Simulation summary

Calculations on strontium lead titanium oxide (Sr₂PbTiO₆) in P4mm with SevenNet-l3i5 (machine-learned potential) yield a volume of the conventional unit cell (10 atoms) of 150.6 Å³.
Calculations on titanium molybdenum rhenium selenide (TiMo₂ReSe₈) in P6̄m2 with rev-vdW-DF2 yield a volume of the conventional unit cell (Z = 1) of 249.3 Å³.
With PBEsol+U, we obtain for zinc hafnium fluoride (ZnHfF₆) in R3̄ a volume of the conventional unit cell (hexagonal axes, Z = 3) of 382.8 Å³.
With DFT-PBE, we obtain for B32 CdLi a volume of the conventional unit cell of 303.2 Å³, a number of formula units Z of 8 and a volume per atom of 18.95 Å³.
Calculations on rock salt zirconium monocarbide in Fm3̄m with DFT-PBE yield a volume of the conventional unit cell (Z = 4) of 104.5 Å³ and a volume per atom of 13.06 Å³.
With DFT-r2SCAN, we obtain for yttrium gold silicide (YAuSi) in P6̄m2 a volume of the conventional unit cell (3 atoms) of 62.34 Å³.
Calculations on CoNi intermetallic in R3̄m with DFT-PBEsol yield a volume of the conventional unit cell (hexagonal axes) of 62.12 Å³, a number of formula units Z of 3 and a volume per atom of 10.35 Å³.
With DFT-HSE06, we obtain for cesium lithium mercury selenide (CsLiHgSe₂) in I4̄m2 a volume of the conventional unit cell (Z = 2) of 290.0 Å³.
With DFT (LDA), we obtain for GaP (gallium(III) phosphide) a volume of the conventional unit cell of 160.6 Å³ and a number of atoms in the cell of 8.
With DFT-r2SCAN, we obtain for magnesium rhodium aluminum boride (Mg₂Rh₅AlB₂) in P4/mbm a volume of the conventional unit cell (20 atoms) of 252.4 Å³.
With DFT-r2SCAN, we obtain for magnesium iridium germanide (MgIr₃Ge₂) in Pnma a volume of the conventional unit cell of 370.3 Å³, a number of atoms in the cell of 24 and a volume per atom of 15.43 Å³.
With SevenNet-l3i5 (machine-learned potential), we obtain for ordered Hf₀.₅Zr₀.₅CoPtZn in P4̄m2 a volume of the conventional unit cell of 122.9 Å³ and a number of atoms in the cell of 8.
Calculations on hexagonal WC in P-6m2 with DFT-HSE06 yield a volume of the conventional unit cell of 20.52 Å³ and a number of formula units Z of 1.
With PET-MAD-S 1.6 (machine-learned potential), we obtain for calcium palladium platinum germanide (CaPdPtGe₂) in P4/nmm a volume of the conventional unit cell of 189.5 Å³ and a number of formula units Z of 2.
Calculations on ordered W₀.₅Mo₀.₅PAs in Cm with rSCAN yield a volume of the conventional unit cell of 190.2 Å³, a number of atoms in the cell of 12 and a volume per atom of 15.85 Å³.
With PW91, we obtain for CuGaSSe in I2₁2₁2₁ a volume of the conventional unit cell (16 atoms) of 333.6 Å³ and a volume per atom of 20.85 Å³.
Calculations on potassium mercury cadmium telluride (K₂Hg₂Cd₄Te₇) in P4₂nm with DFT-HSE06 yield a volume of the conventional unit cell of 1095 Å³ and a number of atoms in the cell of 30.
With DFT-r2SCAN, we obtain for ScPd₃Ga₃ intermetallic in R3̄ a volume of the conventional unit cell (hexagonal axes) of 692.2 Å³ and a number of atoms in the cell of 42.
Calculations on rutile stannic oxide in P4₂/mnm with DFT-r2SCAN yield a volume of the conventional unit cell of 72.87 Å³ and a number of formula units Z of 2.
With r2SCAN+rVV10, we obtain for P₂S₆Sn in R3 a volume of the conventional unit cell (hexagonal axes, 27 atoms) of 610.7 Å³ and a volume per atom of 22.62 Å³.
Calculations on rock-salt CaSe in Fm-3m with PBE+D3 yield a volume of the conventional unit cell of 208.7 Å³, a number of atoms in the cell of 8 and a volume per atom of 26.09 Å³.
With rVV10, we obtain for pyrite-type platinum diantimonide a volume of the conventional unit cell (12 atoms) of 292.6 Å³.
Calculations on cadmium zinc telluride (CdZn₅Te₆) in P3m1 with PET-OMAD-S (machine-learned potential) yield a volume of the conventional unit cell of 348.2 Å³ and a number of formula units Z of 1.
Calculations on CoCu₂ intermetallic in I4/mmm with MEAM (force field) yield a volume of the conventional unit cell (6 atoms) of 70.10 Å³.